Computed values

At the LDA+U level, monoclinic Cu2SiSe3 in Cc, #9 shows a harmonic average of the effective mass of holes over crystal directions of 0.212 m₀.

According to optB88-vdW, C6F4Br2 in P21/c has a harmonic average of the effective mass of holes over crystal directions of 2.430 m₀.

According to AM05, tetragonal rutile SnO2 (+3% biaxial strain in the (100) plane, other dimensions held) (remark: doubtful: the gap is so narrow that the bands may be inverted) has a harmonic average of the effective mass of holes over crystal directions of 2.143 m₀.

At the LDA+U level, rhombohedral MnPtH6 in R-3, #148 shows a harmonic average of the effective mass of holes over crystal directions of 0.453 m₀ and a highest spin magnetic moment among all atomic sites of 4.490 μB.

According to MS2, rhombohedral Al6TeO12 in R-3, #148 has a harmonic average of the effective mass of holes over crystal directions of 1.123 m₀.

According to r2SCAN+D3(BJ), orthorhombic Hf4O4TeS3 in Amm2, #38 has a harmonic average of the effective mass of holes over crystal directions of 0.420 m₀ and an energy difference ΔE with respect to the I4mm arrangement having 57% dissimilar-atom pairs of 2.885 meV/atom.

At the GAM level, orthorhombic Cs2Ag2ZrSe4 in C222, #21 (remark: doubtful) shows a harmonic average of the effective mass of holes over crystal directions of 0.935 m₀.

At the DFT (r2SCAN) level, orthorhombic Cs3AuGe4 in Pmmn, #59 (+2.4% biaxial strain in the (001) plane) (remark: doubtful) shows a harmonic average of the effective mass of holes over crystal directions of 0.334 m₀.

According to DFT-LDA, tetragonal MgZn4O5 in I4/m, #87 (remark: doubtful) has a harmonic average of the effective mass of holes over crystal directions of 0.939 m₀.

According to r2SCAN+rVV10+SOC, monoclinic Mg2HgZnSeTe3 in Cm, #8 has a harmonic average of the effective mass of holes over crystal directions of 0.207 m₀.

According to rVV10, monoclinic C14H18Au2Cl4N2 in C2/m, #12 (-0.75% biaxial strain in the (001) plane) has a harmonic average of the effective mass of holes over crystal directions of 1.190 m₀, a strain energy Es of 0.143 meV/atom and a ⟨σ∥⟩ (tension positive) of -0.258 GPa.

According to DFT (PBEsol), hexagonal SrHOBr in P63mc, #186 has a harmonic average of the effective mass of holes over crystal directions of 1.242 m₀, a Hill shear modulus of 14.82 GPa, a polycrystalline Young's modulus (Hill) of 39.21 GPa, an elastic stiffness coefficient c11 of 65.16 GPa and an elastic stiffness coefficient c12 of 30.29 GPa.